- TmAuIn (P-62m, hexagonal): DFT (r2SCAN) reflectivity at 450 nm 47 %, reflectivity at 550 nm 60 %, reflectivity at 633 nm 58 %, reflectivity at 650 nm 60 %
- ScPtBi (F-43m, cubic): HSE06+SOC electrical conductivity per relaxation time σ/τ of the undoped material at 300 K 0.72 ×10¹⁸ per Ω m s, electrical conductivity per relaxation time σ/τ of the undoped material at 600 K 2.1 ×10¹⁸ per Ω m s, electrical conductivity per relaxation time σ/τ of the undoped material at 900 K 3.9 ×10¹⁸ per Ω m s
- Ga2Al2TeS3Se2 (P1): DFT (LDA) (remark: doubtful: it includes the strain energy of another functional's geometry) E_f -0.72 eV per atom
- Zr2Si2AsSe (P4mm, tetragonal): DFT (r2SCAN) magnetization M 0.00 μB per atom
- CuAuSb2 (Amm2, orthorhombic): DFT (r2SCAN) imaginary part of the interband dielectric function at 0.5 eV 80, imaginary part of the interband dielectric function at 0.75 eV 46, imaginary part of the interband dielectric function at 1 eV 25, imaginary part of the interband dielectric function at 1.25 eV 16, imaginary part of the interband dielectric function at 1.5 eV 13, imaginary part of the interband dielectric function at 2 eV 16
- Mg3Nb2O8 (Cmce), Mg vacancy, site 8e at 0.25 0.13 0.25, in the growth that favours it most: r2SCAN with HSE06 band edges midgap formation energy 1.70 eV
- Ba2CaAg2S4 (C2/m, monoclinic): r2SCAN+SOC energy separation of the spin-split valence bands 0.00 meV, coefficient α of the SOC-induced valence-band spin splitting 0.00 eV Å, SOC-induced conduction-band spin splitting 0.00 meV, spin-splitting parameter α of the conduction band 0.00 eV Å
- Ba3Sr2CaTe6 (C2/m, monoclinic): r2SCAN+rVV10 shifted to the HSE06 gap long-wavelength refractive index 2.36, high-frequency dielectric constant 5.55, n(589 nm) 2.55, Δn (long-wavelength limit) 0.009, 589 nm birefringence 0.016, E_onset (direct absorption, α = 1/μm) 2.88 eV
- GaAs0.893P0.107 (P63mc, hexagonal), random-alloy phase: DFT (r2SCAN) E_f -0.45 eV per atom
- K3NpV2S6 (C2/m): DFT (r2SCAN) absolute local spin moment on Np including SOC 2.96 μ_B, absolute local spin moment on V including SOC 2.10 μ_B, net spin magnetic moment including spin–orbit interaction 7.87 μB per formula unit
- ZrSnF6 (Fm-3m, cubic): DFT (r2SCAN) (remark: has imaginary modes; without LO-TO splitting) highest-frequency Γ mode without LO–TO splitting 605 cm⁻¹
- NbW2SeS4Cl (R3m): r2SCAN+rVV10 ρ 6.85 g/cc, decomposition energy ΔE_d (compound minus competing phases) 30 meV/atom, crystal binding energy relative to isolated atoms 5.47 eV per atom